Simulation summary

According to HSE06, NbVO4 (P21/c) has a computed band gap E_g of 2.50 eV.